Cd$_3$(CO$_3$)(SeO$_3$)(OH)$_2$ (space group Pnma) by r2SCAN+rVV10 → electron band mass 0.88 m0
TlLaCr2O8 (space group P4/nnc) by DFT (r2SCAN) → electron band mass 3.30 m0
CaI2·2H2O (space group C2/m) by r2SCAN+rVV10 → electron band mass 0.46 m0
Li3CrNp2Se6 (space group C2/m) by DFT (r2SCAN) → electron band mass 1.20 m0